Task: estimate the r2SCAN result for TiSr₂GeO₆ in P4/mmm.
Answer: unit cell volume 229.6 Å³, number of formula units Z 2 and volume per atom 11.48 Å³

Task: estimate the PBEsol result for ZrSi5CGe5 in P3m1.
Answer: volume of the conventional unit cell (Z = 1) 237.3 Å³ and volume per atom 19.78 Å³

Task: estimate the LAK result for niobium phosphide in I4₁md.
Answer: conventional cell volume 132.4 Å³ and number of atoms in the cell 8

Q: What does LDA give for GeSi₃ in P4̄m2?
A: The unit cell volume is 81.29 Å³ and the number of formula units Z is 1.

Task: estimate the r2SCAN result for Mo₄Ba₇O₁₉ in C2/m.
Answer: unit-cell volume (60 atoms) 888.6 Å³

Q: What does PBE+D4 give for In₃AlGaSb₅ in Cm?
A: The unit-cell volume is 652.4 Å³ and the number of atoms in the cell is 20.

Q: What does vdW-DF2 give for Cs₂In₂Te₆O₁₆ in P1̄?
A: The unit cell volume is 507.0 Å³, the number of formula units Z is 1 and the volume per atom is 19.50 Å³.

Q: What does r2SCAN give for TaCd₂N₃ in C2/m?
A: The volume of the unit cell (Z = 4) is 301.9 Å³ and the volume per atom is 12.58 Å³.

Task: estimate the WC result for GaLiH in R3̄m.
Answer: cell volume (hexagonal axes, Z = 6) 252.0 Å³

Q: What does SevenNet-l3i5 (machine-learned potential) give for Cd2HgS3 in I4/mmm?
A: The volume of the conventional unit cell is 254.1 Å³ and the number of atoms in the cell is 12.

Task: estimate the PBEsol result for gamma-Ni₃₁Si₁₂.
Answer: unit cell volume (43 atoms) 456.2 Å³

Q: What does PBE give for Sn4P3 in R-3m?
A: The unit cell volume (hexagonal axes) is 501.9 Å³ and the number of atoms in the cell is 21.

Task: estimate the r2SCANh result for Sn₇Ge₁₅IrO₄₈P in P1.
Answer: unit-cell volume (72 atoms) 933.8 Å³ and volume per atom 12.97 Å³

Task: estimate the r2SCAN+rVV10 result for CeCsSe₂ in P6₃/mmc.
Answer: unit cell volume 278.8 Å³ and number of formula units Z 2

Task: estimate the r2SCAN+rVV10 result for MgZnSi in F-43m.
Answer: unit-cell volume (Z = 4) 209.4 Å³

Task: estimate the r2SCAN+U result for Sr2CuRh3O8 in Cm.
Answer: unit cell volume 380.2 Å³ and number of atoms in the cell 28

Task: estimate the r2SCAN result for Ag₃Mg₂P₃O₁₂ in C2/c.
Answer: unit cell volume 908.8 Å³ and number of formula units Z 4

Q: What does HISS give for AgCuSc in I4mm?
A: The unit-cell volume (Z = 2) is 102.4 Å³.

Q: What does r2SCAN+U give for CrCo₂LiO₄ in C2/m?
A: The cell volume is 146.4 Å³ and the number of atoms in the cell is 16.

Q: What does HSE06 give for Sn2MnTe2F2 in P-4m2?
A: The unit-cell volume is 167.0 Å³ and the number of atoms in the cell is 7.

Task: estimate the PET-OMat-S (machine-learned potential) result for MoW₃N₄ in Pmn2₁.
Answer: unit-cell volume 164.9 Å³ and number of formula units Z 2

Task: estimate the r2SCAN result for Zn₃CdGeO₆ in R3m.
Answer: conventional cell volume (hexagonal axes) 392.8 Å³, number of formula units Z 3 and volume per atom 11.90 Å³

Task: estimate the PBEsol result for NiFe in P-6m2.
Answer: unit cell volume (2 atoms) 21.62 Å³

Q: What does PBEsol give for AlInN₂ in P3m1?
A: The volume of the conventional unit cell is 103.2 Å³, the number of formula units Z is 2 and the volume per atom is 12.90 Å³.

Task: estimate the EAM (force field) result for Co₅Zr in F4̄3m.
Answer: unit-cell volume 301.9 Å³, number of atoms in the cell 24 and volume per atom 12.58 Å³

Task: estimate the PET-OMat-S (machine-learned potential) result for Al₃AsSb₂ in P3m1.
Answer: unit cell volume 335.3 Å³ and number of atoms in the cell 12

Q: What does PET-OMat-S (machine-learned potential) give for WMoO6 in P4/mmm?
A: The cell volume V is 113.0 Å³ and the number of formula units Z is 1.

Q: What does GFN1-xTB (tight binding) give for Mo₃Se₃S₂Te in Cm (remark: doubtful: it relaxed to a cell whose proportions differ from the given one's by over 8%)?
A: The unit-cell volume (18 atoms) is 342.6 Å³.

Q: What does rVV10 give for CuGaAl in P4/nmm?
A: The volume of the unit cell is 100.3 Å³ and the number of formula units Z is 2.

Q: What does GFN1-xTB (tight binding) give for indium(III) phosphide?
A: The unit cell volume is 213.3 Å³ and the number of atoms in the cell is 8.

Q: What does PBEsol give for In₆Ag₂Ni in P3̄m1?
A: The unit cell volume is 197.4 Å³ and the number of atoms in the cell is 9.

Q: What does PBEsol give for GaAl₃Mg₂Ge₂N₈ in Cm?
A: The cell volume V is 361.6 Å³ and the number of formula units Z is 2.